Calculated properties

At the r2SCAN meta-GGA level, hexagonal BeWN<sub>2</sub> (P-6m2, hexagonal) shows a total magnetic moment of 0.00 μB per formula unit. At the PBEsol+SOC level, orthorhombic Hf<sub>4</sub>Zr<sub>2</sub>TiCrN<sub>4</sub> (Imm2, orthorhombic) (remark: another spin order may be lower) shows a total magnetic moment of 1.06 μB per formula unit. At the r2SCAN meta-GGA level, tetragonal Rh<sub>3</sub>Zn<sub>4</sub> (I4/mmm, tetragonal) shows a total magnetic moment of 0.00 μB per formula unit. According to r2SCAN+rVV10, As2TeS2 (C2/m) has a total magnetic moment of 0.00 μB per formula unit. At the r2SCAN meta-GGA level, rhombohedral Mn<sub>4</sub>CrS<sub>8</sub> (R-3m, rhombohedral) shows a total magnetic moment of 17.98 μB per formula unit. At the r2SCAN meta-GGA level, trigonal MnCo<sub>3</sub>Ge<sub>2</sub> (P-3m1, trigonal) shows a total magnetic moment of 6.09 μB per formula unit. According to r2SCAN meta-GGA, monoclinic Na<sub>4</sub>FeO<sub>3</sub> (Cc, monoclinic) has a total magnetic moment of 0.00 μB per formula unit. At the r2SCAN+rVV10 level, triclinic Cd<sub>3</sub>TeO<sub>5</sub> (P-1, triclinic) shows a total magnetic moment of 0.00 μB per formula unit. At the r2SCAN+rVV10 level, monoclinic LaSb<sub>3</sub>Se<sub>6</sub> (P2<sub>1</sub>/m, monoclinic) shows a total magnetic moment of 0.00 μB per formula unit. At the rev-vdW-DF2 level, tetragonal Li<sub>3</sub>H(OH)<sub>2</sub> (I4/mmm, tetragonal) shows a total magnetic moment of 0.00 μB per formula unit. According to r2SCAN meta-GGA, tetragonal LiGdHfO<sub>4</sub> (I-4m2, tetragonal) has a total magnetic moment of 0.00 μB per formula unit. According to r2SCAN meta-GGA, hexagonal SrTaSbO<sub>6</sub> (P-6c2, hexagonal) has a total magnetic moment of 0.00 μB per formula unit. At the r2SCAN meta-GGA level, hexagonal Sc<sub>2</sub>NI (P6<sub>3</sub>/mmc, hexagonal) shows a total magnetic moment of 0.00 μB per formula unit. According to r2SCAN meta-GGA, hexagonal HfZr<sub>2</sub>VAl<sub>3</sub> (P-6m2, hexagonal) has a total magnetic moment of 1.14 μB per formula unit. At the r2SCAN+rVV10 level, tetragonal SrPdBi<sub>2</sub> (P4/nmm, tetragonal) shows a total magnetic moment of 0.00 μB per formula unit. According to r2SCAN meta-GGA, rhombohedral Na<sub>2</sub>LiAu<sub>4</sub> (R-3m, rhombohedral) has a total magnetic moment of 0.00 μB per formula unit. At the GGA-PBEsol level, hexagonal CdZn<sub>5</sub> (P-6m2, hexagonal) shows a total magnetic moment of 0.00 μB per formula unit. According to DFT-LDA, rhombohedral SrVF<sub>6</sub> (R-3m, rhombohedral) (remark: another spin order may be lower) has a total magnetic moment of 1.00 μB per formula unit. At the r2SCAN meta-GGA level, Cr4AlC3 (P63/mmc) shows a total magnetic moment of 0.02 μB per formula unit. At the r2SCAN+U level, triclinic Na<sub>6</sub>Ni<sub>3</sub>Sn<sub>7</sub>O<sub>20</sub> (P-1, triclinic) (remark: the magnetic order is undecided) shows a total magnetic moment of 2.00 μB per formula unit. At the GGA-PBE level, trigonal YAl<sub>2</sub>Ge<sub>2</sub> (P-3m1, trigonal) shows a total magnetic moment of 0.00 μB per formula unit. At the r2SCAN meta-GGA level, tetragonal Sr<sub>6</sub>CaBi<sub>2</sub>F<sub>10</sub> (I4/mmm, tetragonal) shows a total magnetic moment of 0.00 μB per formula unit. At the r2SCAN meta-GGA level, tetragonal Ag<sub>4</sub>In<sub>3</sub> (I4/mmm, tetragonal) shows a total magnetic moment of 0.00 μB per formula unit. According to PW91, Co6PtPd (P4/mmm) has a total magnetic moment of 11.02 μB per formula unit.